Calculations on Li2Sc2Pd2PbSn (space group P-4m2) with r2SCAN shifted to the HSE06 gap with spin–orbit coupling yield a calculated offset of the absorption onset above the band gap of 0.45 eV, a lowest photon energy with direct absorption coefficient α_dir ≥ 10 μm⁻¹ of 1.12 eV, an α_dir(589 nm) of 41 per μm and an ideal solar conversion efficiency of a 0.5 micron thick PV cell without phonon-assisted absorption of 12.2 %.